DFT results

We ran r2SCAN meta-GGA on BaZrGe3O9 (10-11) [P-6c2] (O-terminated, with O and Ge2O3 beneath and, on the other side, BaO3-terminated, with O beneath) and found that its mean specific surface energy is 1.25 J m⁻² and its tensile surface stress averaged over both faces and all in-plane directions is 1.1 N/m. When Y2PdSi2 (001) [C2/m] (Y-terminated, with Pd beneath and, on the other side, Si-terminated, with Y beneath) is calculated with r2SCAN meta-GGA, the mean specific surface energy is 1.27 J m⁻² and the tensile surface stress averaged over both faces and all in-plane directions is 1.4 N/m. When the (001) surface of Ba10Bi4O3 [I4/mmm] (ending in BaBi over Ba2O and, on the other side, ending in Ba2O over Bi) is calculated with r²SCAN+rVV10, the mean specific surface energy is 0.46 J m⁻² and the tensile surface stress averaged over both faces and all in-plane directions is 0.8 N/m. We ran r2SCAN meta-GGA on B2 ScMg (100) (Mg-terminated, with Sc beneath and, on the other side, Sc-terminated, with Mg beneath) and found that its mean specific surface energy is 1.12 J m⁻² and its tensile surface stress averaged over both faces and all in-plane directions is 1.5 N/m. We ran r²SCAN+rVV10 on the (10-11) surface of Ca9Bi3N2 [P-3m1] (ending in Ca6N2 over Ca and, on the other side, ending in Ca over CaBi3) and found that its mean specific surface energy is 0.64 J m⁻² and its tensile surface stress averaged over both faces and all in-plane directions is 1.2 N/m. We ran r2SCAN meta-GGA on the (10-10) surface of SrAg2Al3 [P6/mmm] (ending in Ag over 2 Al and, on the other side, ending in SrAl over Ag) and found that its mean specific surface energy is 0.93 J m⁻² and its tensile surface stress averaged over both faces and all in-plane directions is 0.8 N/m. We ran r2SCAN meta-GGA on AlTa7N8 (311) [Fm-3m] (terminated by a half-occupied layer of Ta, with N beneath) and found that its mean specific surface energy is 1.53 J m⁻² and its tensile surface stress averaged over both faces and all in-plane directions is 2.4 N/m. When La6Bi2Sb3Se (001) [C2/m] (La-terminated, with Bi, La and Sb beneath and, on the other side, Sb-terminated, with La and Se beneath) is calculated with r²SCAN+rVV10, the mean specific surface energy is 1.32 J m⁻² and the tensile surface stress averaged over both faces and all in-plane directions is 0.3 N/m. We ran r2SCAN meta-GGA on the (101) surface of EuRu2Si2 [I4/mmm] (ending in Eu over Ru and, on the other side, ending in Ru over Si) and found that its mean specific surface energy is 2.13 J m⁻² and its tensile surface stress averaged over both faces and all in-plane directions is 1.6 N/m. We ran r2SCAN meta-GGA on CaLaCuAl7 (001) [P4mm] (terminated by a half-occupied layer of Ca, with Cu beneath and, on the other side, terminated by a half-occupied layer of Ca, with Al beneath) and found that its mean specific surface energy is 1.28 J m⁻² and its tensile surface stress averaged over both faces and all in-plane directions is 0.0 N/m. When the (103) surface of SrPtAuAl5 [Imm2] (ending in Pt over 2 Al and, on the other side, ending in Au over 2 Al) is calculated with r2SCAN meta-GGA, the mean specific surface energy is 1.10 J m⁻² and the tensile surface stress averaged over both faces and all in-plane directions is 0.8 N/m. When the (101) surface of Zr2FeNiIr2Al2 [P-4m2] (ending in half a plane of FeNi over 2 Zr and, on the other side, ending in half a plane of FeNi over 2 Al) is calculated with r2SCAN meta-GGA, the mean specific surface energy is 2.02 J m⁻² and the tensile surface stress averaged over both faces and all in-plane directions is 1.9 N/m. We ran r2SCAN meta-GGA on T2-Mo5SiB2 (110) (terminated by 2 Mo, with Mo2Si2 beneath and, on the other side, B-terminated, with Mo4B2 beneath) and found that its mean specific surface energy is 3.05 J m⁻² and its tensile surface stress averaged over both faces and all in-plane directions is 2.8 N/m. We ran r2SCAN meta-GGA on the (112) surface of LaY(AsO4)2 [I-4] (ending in O over 2 O and, on the other side, ending in O over O) and found that its mean specific surface energy is 1.07 J m⁻², its position of filled surface states above the valence band edge is 0.84 eV and its tensile surface stress averaged over both faces and all in-plane directions is 2.2 N/m. When Y4Ag3Au (100) [P4/mmm] (terminated by Ag2Au (out of Ag3Au), with 4 Y beneath and, on the other side, terminated by Ag (out of Ag3Au), with 4 Y beneath) is calculated with r2SCAN meta-GGA, the mean specific surface energy is 1.33 J m⁻² and the tensile surface stress averaged over both faces and all in-plane directions is 0.6 N/m. We ran r2SCAN meta-GGA on Nd2Ni2In (110) [P4/mbm] (terminated by a half-occupied layer of Nd, with 2 In beneath and, on the other side, terminated by a half-occupied layer of Nd, with Ni beneath) and found that its mean specific surface energy is 1.23 J m⁻² and its tensile surface stress averaged over both faces and all in-plane directions is 0.8 N/m. When YbNi2Ge2 (001) [I4/mmm] (Ge-terminated, with 2 Ni beneath and, on the other side, Yb-terminated, with Ge beneath) is calculated with r2SCAN meta-GGA, the mean specific surface energy is 1.38 J m⁻² and the tensile surface stress averaged over both faces and all in-plane directions is 0.4 N/m. When Cu3Sn (010) [Cmcm] (Sn-terminated, with Cu, 2 Cu, 2 Cu, Cu, Sn, Sn and Cu beneath and, on the other side, Sn-terminated, with Cu, 2 Cu, 2 Cu and Cu beneath) is calculated with r2SCAN meta-GGA, the mean specific surface energy is 0.92 J m⁻² and the tensile surface stress averaged over both faces and all in-plane directions is 2.5 N/m. We ran r2SCAN meta-GGA on A15 V3Ge (100) (V2Ge-terminated, with V beneath and, on the other side, V-terminated, with V2Ge beneath) and found that its mean specific surface energy is 2.28 J m⁻² and its tensile surface stress averaged over both faces and all in-plane directions is 2.5 N/m. When Ni5Pt3 (001) [Cmmm] (Ni2Pt2-terminated, with Ni3Pt beneath and, on the other side, Ni3Pt-terminated, with Ni2Pt2 beneath) is calculated with r2SCAN meta-GGA, the mean specific surface energy is 2.28 J m⁻² and the tensile surface stress averaged over both faces and all in-plane directions is 2.1 N/m. When YPdGe (010) [Imm2] (Pd-terminated, with Ge beneath and, on the other side, terminated by 2 Y, with PdGe beneath) is calculated with r2SCAN meta-GGA, the mean specific surface energy is 1.53 J m⁻² and the tensile surface stress averaged over both faces and all in-plane directions is 1.0 N/m. When HoAgPb (0001) [P6_3mc] (Ag-terminated, with Pb beneath and, on the other side, Ho-terminated, with Pb beneath) is calculated with r2SCAN meta-GGA, the mean specific surface energy is 1.27 J m⁻² and the tensile surface stress averaged over both faces and all in-plane directions is -0.3 N/m. When LaPdAl4 (001) [Cmcm] (Al-terminated, with Al and LaPdAl beneath and, on the other side, Al-terminated, with LaPdAl beneath) is calculated with r2SCAN meta-GGA, the mean specific surface energy is 1.41 J m⁻² and the tensile surface stress averaged over both faces and all in-plane directions is 0.6 N/m. We ran r2SCAN meta-GGA on the (100) surface of HoTl3 [Pm-3m] (ending in HoTl over 2 Tl and, on the other side, ending in 2 Tl over HoTl) and found that its mean specific surface energy is 0.69 J m⁻² and its tensile surface stress averaged over both faces and all in-plane directions is 1.7 N/m. We ran r2SCAN meta-GGA on Sc7Si2Te2 (010) [Imm2] (ScTe2-terminated, with Sc beneath and, on the other side, Sc-terminated, with Sc and Sc beneath) and found that its mean specific surface energy is 0.82 J m⁻² and its tensile surface stress averaged over both faces and all in-plane directions is 1.0 N/m. When CoNi3Si4 (001) [Pm] (Si-terminated, with Ni beneath and, on the other side, Si-terminated, with Ni, Ni, Si, Si and Co beneath) is calculated with r2SCAN meta-GGA, the mean specific surface energy is 2.04 J m⁻² and the tensile surface stress averaged over both faces and all in-plane directions is -0.7 N/m. When Mg2InGa2 (110) [P4/mbm] (Mg-terminated, with 2 In beneath and, on the other side, Ga-terminated, with Mg2Ga2 beneath) is calculated with r2SCAN meta-GGA, the mean specific surface energy is 0.62 J m⁻² and the tensile surface stress averaged over both faces and all in-plane directions is 1.2 N/m. When Heusler Co2ZrSn (111) [Fm-3m] (terminated by a half-occupied layer of Co, with Zr beneath and, on the other side, terminated by a half-occupied layer of Co, with Sn beneath) is calculated with r2SCAN meta-GGA, the mean specific surface energy is 2.21 J m⁻² and the tensile surface stress averaged over both faces and all in-plane directions is 1.3 N/m. We ran r2SCAN meta-GGA on the (20-21) surface of MgCo6P4 [P-6m2] (ending in CoP over Co and, on the other side, ending in P over 2 P) and found that its mean specific surface energy is 1.66 J m⁻² and its tensile surface stress averaged over both faces and all in-plane directions is 2.4 N/m. When Sr3Cu2Fe2O5S2 (101) [I4/mmm] (S-terminated, with Cu beneath and, on the other side, FeO-terminated, with O beneath) is calculated with r2SCAN meta-GGA, the mean specific surface energy is 0.95 J m⁻², the position of filled surface states above the valence band edge is 0.34 eV, the empty surface state depth below EC is 0.17 eV and the tensile surface stress averaged over both faces and all in-plane directions is 1.4 N/m. When L21 Co2HfAl (100) (HfAl-terminated, with 2 Co beneath and, on the other side, terminated by 2 Co, with HfAl beneath) is calculated with r2SCAN meta-GGA, the mean specific surface energy is 2.75 J m⁻² and the tensile surface stress averaged over both faces and all in-plane directions is 3.1 N/m. We ran r2SCAN meta-GGA on the (100) surface of TaNiGa [F-43m] (ending in Ni over TaGa and, on the other side, ending in TaGa over Ni) and found that its mean specific surface energy is 2.65 J m⁻² and its tensile surface stress averaged over both faces and all in-plane directions is 2.6 N/m.